Al3O3N (No. 62) / DFT-r2SCAN / Froehlich coupling parameter of the electron polaron 1.38 / electron polaron binding energy 146 meV / conduction-band polaron mass 0.49 m_0 / hole Fröhlich parameter αh 3.26 / hole polaron stabilization energy 355 meV / average energy of the polar longitudinal-optic modes 104 meV
Ta2ZnC (P63/mmc) / DFT-r2SCAN / n(Ta 5d) per atom summed over filled states 4.0 / occupied Ta 5d band center relative to the Fermi level -3.26 eV / n(Zn 3d) per atom summed over filled states 9.9 / occupied Zn 3d band center relative to the Fermi level -6.99 eV / n(C 2p) per atom summed over filled states 3.3 / occupied C 2p band center relative to the Fermi level -5.16 eV
CaBi2 on GaN(10-10) / DFT-r2SCAN / interface energy per unit area 0.67 J/m²
Ca5Al2Sb6 (Pbam), at 300 K / r2SCAN+rVV10 / third-order anharmonic force in classically sampled thermal configurations as a percent of the harmonic force 20 / four-phonon scattering as a percentage of all scattering of heat-carrying phonons 7 / coherences' conductivity κC as a percentage of total lattice thermal conductivity 8
Ta2Ni2Ga (Cmmm) / DFT-r2SCAN / G-modulus 75.3 GPa / E 201 GPa / Poisson's coefficient ν 0.34 / calculated density 13 g/cm3 / modulus of hydrostatic compression 204 GPa / Ranganathan–Ostoja-Starzewski anisotropy index 0.64
Au3PdY4 (No. 25), (001) slab, Y-terminated, with Au and Pd beneath and, on the other side, Y-terminated, with Au and Au beneath / DFT-r2SCAN / mean E_surf 1.03 J/m² / half the trace of the mean surface stress tensor (tensile positive) 0.8 N/m
Pt2SnZrSe8 (No. 1), -2% biaxial strain in the (001) plane / r2SCANh / theoretical Eg^dir 1.450 eV
Au4LaBa (No. 191), (11-20) slab, 7.1 Å film / DFT-r2SCAN / vacuum work function 3.4 eV
V3CrLi2O8 (No. 15) / r2SCAN+U / effective mass of electrons at an angle of 4° to the crystallographic c axis 1.6 m_0 / effective electron mass in the b direction 2.7 m_0 / electron effective mass m* along a direction tilted 4° from the reciprocal axis a* 10 m_0
AuRu4Hf5 (No. 123) / DFT-r2SCAN / Hf 5d partial density of states at the Fermi level per eV per Hf atom 0.37 / Ru 4d partial density of states at the Fermi level per eV per Ru atom 0.15 / Au 5d partial density of states at the Fermi level per eV per Au atom 0.11
YCo2CP (Cmcm) / DFT-r2SCAN / formation energy per atom -0.6 eV/atom
Ca2Rh2Ga3 (C2/m) / DFT-r2SCAN (remark: metallic, and in good metals electrons carry most of the heat) / Pugh's ratio B/G 2.09 / longitudinal speed of sound 4.62 km s⁻¹ / shear sound velocity 2.49 km s⁻¹ / mean sound speed 2.78 km s⁻¹ / Debye temperature θD 308 K / κL,min 0.74 W/m-K
AlIn2Sb3 (No. 119), n-type carriers / HSE06 + spin-orbit coupling / 600 K Seebeck coefficient when doped to 1e+18 carriers per cubic centimeter -241 μV K⁻¹ / 600 K Seebeck coefficient when doped to 1e+19 carriers per cubic centimeter -147 μV K⁻¹ / 600 K Seebeck coefficient when doped to 1e+20 carriers per cubic centimeter -133 μV K⁻¹
Ta3Ti3C4Si2 (No. 164), neutral C self-interstitial, 48-atom cell / r2SCAN+SOC / electronic DOS in a window of about ±0.4 eV centered on the Fermi energy 0.309 states/eV per atom
ZnCo3Ti4 (No. 47) / DFT-r2SCAN / K0 148 GPa
PtCo3La8 (No. 1) / DFT-r2SCAN / n(La 5d) per atom summed over filled states 2.3 / occupied La 5d band center relative to the Fermi level -1.55 eV / n(La 4f) per atom summed over filled states 0.2 / occupied La 4f band center relative to the Fermi level -1.46 eV / n(Co 3d) per atom summed over filled states 7.9 / occupied Co 3d band center relative to the Fermi level -1.70 eV
V2Mn (I4/mmm), -1% biaxial strain in the (110) plane / DFT-HSE06 / theoretical Eg 0.0 eV
TaSn2 (I4/mcm) / DFT-r2SCAN / n(Ta 5d) per atom summed over filled states 4.1 / occupied Ta 5d band center relative to the Fermi level -2.12 eV / n(Sn 5s) per atom summed over filled states 1.4 / occupied Sn 5s band center relative to the Fermi level -7.15 eV / n(Sn 5p) per atom summed over filled states 2.6 / occupied Sn 5p band center relative to the Fermi level -2.95 eV
2-MnP4 (No. 2), substitutional O on the P site, site 2i at 0.3 0.65 0.42 / r2SCAN with HSE06 band edges (remark: further charges may be stable) / ZPL (h⁺ capture at q = -3) 1.06 eV / lattice reorganization energy λ (h⁺ capture, initial q = -3) 0.10 eV / emission maximum assuming radiative hole capture by a center of charge -3 0.95 eV / luminescence band width at 300 K for capture of a hole by the defect with charge -3 0.17 eV
Sn2AgNi3Sb (No. 8), at 12 GPa / LAK / electronic DOS in a window of about ±0.2 eV centered on the Fermi energy 0.354 states/eV per atom
Al9CuRh2 (No. 164) / PET-OMat-S (machine-learned potential) (remark: without LO-TO splitting) / highest-frequency Γ mode without LO–TO splitting 381 cm⁻¹
Ag5Mg4La (No. 123) / DFT-r2SCAN / La 5d partial density of states at the Fermi level per eV per La atom 1.38 / La 4f partial density of states at the Fermi level per eV per La atom 0.19 / Ag 4d partial density of states at the Fermi level per eV per Ag atom 0.036
Na2OsCl6 (R-3), -1.5% biaxial strain in the (0001) plane / optPBE-vdW / largest local spin magnetic moment μ_spin 1.450 μ_B / energy difference ΔE with respect to the unstrained lattice 2.118 meV per atom / average in-plane stress (σxx + σyy)/2 (tensile > 0) -0.708 GPa
Ta3Zn3C (Fd-3m) / DFT-r2SCAN / main component Vzz of the EFG tensor at Ta -36.9 ×10²¹ V/m² / asymmetry parameter η of the Ta EFG tensor 0.07 / absolute value of eQV_zz/h at the tantalum nucleus 2831 MHz / max. NQR freq. (Ta) 606 MHz / main component Vzz of the EFG tensor at C -0.23 ×10²¹ V/m² / asymmetry parameter η of the C EFG tensor 0.00